{"formula": "Fe₂Ti₃P₆O₂₄Te", "sg": "P1, triclinic", "xc": "r2SCAN+U", "electric field gradient V_zz at Te [×10²¹ V/m²]": -8.42, "Te-site field-gradient asymmetry parameter": 0.21}
{"formula": "Sr3As2", "sg": "Immm", "xc": "optB86b-vdW", "remark": "doubtful: it includes the strain energy of another functional's geometry", "E_f [eV/atom]": -1.04, "experimental value": "Sr3As2 (phase not stated): formation enthalpy = -147.3 kcal/mol (298 K)"}
{"formula": "vanadium nickel silicide VNiSi", "sg": "P6̄2m, hexagonal", "xc": "r²SCAN", "net spin moment [μB/atom]": 0.00}
{"formula": "Y5SiS4", "sg": "I4/m", "xc": "r²SCAN", "Y 4d projected DOS at the Fermi level (states/eV per Y atom)": 0.55, "Si 3p projected DOS at the Fermi level (states/eV per Si atom)": 0.14, "S 3p projected DOS at the Fermi level (states/eV per S atom)": 0.064}
{"formula": "Cu₃NbSeS₃", "sg": "R3m, rhombohedral", "xc": "r²SCAN", "refractive index for light polarized perpendicular to the c axis": 2.514, "refractive index for light polarized along the c axis": 2.531}
{"formula": "Mg3In5", "sg": "I4/mmm", "xc": "r²SCAN", "shear elastic modulus [GPa]": 15.8, "modulus of elasticity [GPa]": 42.4, "negative ratio of transverse to axial strain": 0.35, "ρ_calc [g/cc]": 5.71, "bulk modulus (K) [GPa]": 45.7, "universal anisotropy": 0.21}
{"formula": "ScCu₅In₇ intermetallic", "sg": "Imm2, orthorhombic", "xc": "r²SCAN", "Cu–In nearest-neighbor distance [Å]": 2.66, "Cu–Cu nearest-neighbor distance [Å]": 2.68, "Sc–In nearest-neighbor distance [Å]": 3.07}
{"formula": "zirconium tin selenide ZrSnSe₄", "sg": "Imm2, orthorhombic", "xc": "r2SCAN and r2SCAN+rVV10", "remark": "signs depend on the cell's orientation", "ionic contribution to the Pockels coefficient r51 [pm/V]": 5.83, "ionic contribution to the Pockels coefficient r33 [pm/V]": 4.43, "ionic contribution to the Pockels coefficient r23 [pm/V]": 0.47, "ionic contribution to the Pockels coefficient r13 [pm/V]": 0.79, "ionic contribution to the Pockels coefficient r42 [pm/V]": -3.71}
{"formula": "SrH₂(001) on a Cu₂CdSiTe₄(001) substrate", "xc": "r2SCAN+rVV10", "work of separation (WoS) [J/m2]": 1.01, "minimum interfacial distance [Å]": 1.63, "potential step due to the interface dipole [eV]": -1.68}
{"formula": "Er3Ir3Ga8", "sg": "Immm", "xc": "r²SCAN", "phonon energy ħω below which 50% of the resistivity ρ(77 K) arises [meV]": 11}
{"formula": "monoclinic hafnia", "sg": "P2₁/c, monoclinic", "case": "Si_Hf–Mg_Hf complex", "xc": "HSE", "remark": "some electrons of Mg_Hf–Si_Hf(-3) may be the host's own", "total magnetization for charge state q = -3 [Bohr magnetons]": 1}
{"formula": "ZnPtPd₂ intermetallic", "sg": "P4/mmm, tetragonal", "xc": "PET-OMAD-S (machine-learned potential)", "lowest zone-center optical phonon frequency (negative if imaginary) [cm-1]": 125.1}